At the r2SCAN+rVV10 level, MgIn4S7 (P-3m1) shows an average Bader charge of Mg of 1.70 e, an average Bader charge of In of 1.42 e and an average Bader charge of S of -1.05 e.